Simulation summary

2H-WS2 (P6_3/mmc), F(S) by HSE06 -> (+1/0) thermodynamic transition level above the valence band edge 0.58 eV, (+1/0) thermodynamic transition level below the conduction band edge 1.08 eV, (0/−1) thermodynamic transition level above the valence band edge 1.55 eV, (0/−1) thermodynamic transition level below the conduction band edge 0.11 eV
Ca3(BO3)2 (R-3c), Pr(Ca) by HSE06 (remark: 4f levels left out) -> (+1/−1) thermodynamic transition level above the valence band edge 5.49 eV, (+1/−1) thermodynamic transition level below the conduction band edge 1.26 eV
Na2PtH6 (Fm-3m), Pt(Na) by HSE06 -> (+1/0) thermodynamic transition level above the valence band edge 2.59 eV, (+1/0) thermodynamic transition level below the conduction band edge 2.02 eV, (0/−1) thermodynamic transition level above the valence band edge 3.19 eV, (0/−1) thermodynamic transition level below the conduction band edge 1.42 eV, (−1/−2) thermodynamic transition level above the valence band edge 4.57 eV, (−1/−2) thermodynamic transition level below the conduction band edge 0.04 eV
Ca2PdO4 (Pbam), V(O), 4g site at (0.21, 0.05, 0) by HSE06 (remark: further charges may be stable) -> (+1/0) thermodynamic transition level above the valence band edge 0.59 eV, (+1/0) thermodynamic transition level below the conduction band edge 1.85 eV, (0/−1) thermodynamic transition level above the valence band edge 1.33 eV, (0/−1) thermodynamic transition level below the conduction band edge 1.11 eV, (−1/−2) thermodynamic transition level above the valence band edge 2.13 eV, (−1/−2) thermodynamic transition level below the conduction band edge 0.31 eV
amorphous Si3N4, interstitial Co, mean over sites by HSE06 (remark: this method failed its lab check in oxides; a learned potential made the glass; often metastable; the carrier often lies away from the defect) -> (+3/+2) thermodynamic transition level above the valence band edge -0.25 eV, (+3/+2) thermodynamic transition level below the conduction band edge 4.46 eV
In2AsP (I-42d), V(As) by r2SCAN+rVV10 with HSE06 band edges (remark: further charges may be stable) -> (+1/−1) thermodynamic transition level above the valence band edge 0.75 eV, (+1/−1) thermodynamic transition level below the conduction band edge 0.16 eV
BaCaZnP2 (Cmc2_1), V(P), 4a site at (0, 0.45, 0.51) by r2SCAN+rVV10 with HSE06 band edges (remark: further charges may be stable) -> (+2/+1) thermodynamic transition level above the valence band edge 0.46 eV, (+2/+1) thermodynamic transition level below the conduction band edge 0.73 eV, (+1/0) thermodynamic transition level above the valence band edge 1.18 eV, (+1/0) thermodynamic transition level below the conduction band edge 0.02 eV
Ag2CdSnSe2S2 (Fmm2), Sr(Ag) by r2SCAN+rVV10 with HSE06 band edges -> (+1/0) thermodynamic transition level above the valence band edge 0.89 eV, (+1/0) thermodynamic transition level below the conduction band edge 0.02 eV
breyite (CaSiO3) (P-1), interstitial H by DD-RSH-CAM -> (+1/−1) thermodynamic transition level above the valence band edge 6.09 eV, (+1/−1) thermodynamic transition level below the conduction band edge 2.78 eV
Cd2ZnS3 (Imm2), S on Cd's site by r2SCAN with HSE06 band edges -> (+2/+1) thermodynamic transition level above the valence band edge 0.14 eV, (+2/+1) thermodynamic transition level below the conduction band edge 2.23 eV, (+1/0) thermodynamic transition level above the valence band edge 0.58 eV, (+1/0) thermodynamic transition level below the conduction band edge 1.79 eV, (0/−2) thermodynamic transition level above the valence band edge 1.93 eV, (0/−2) thermodynamic transition level below the conduction band edge 0.44 eV
stannite CuZn2InSe4, Li(Zn) by r2SCAN with HSE06 band edges -> (0/−1) thermodynamic transition level above the valence band edge 0.06 eV, (0/−1) thermodynamic transition level below the conduction band edge 1.37 eV
Ba2BiInS5 (Cmc2_1), V(S), 4a site at (0, 0.5, 0.91) by DD-RSH-CAM (remark: further charges may be stable) -> (+2/0) thermodynamic transition level above the valence band edge 1.44 eV, (+2/0) thermodynamic transition level below the conduction band edge 1.17 eV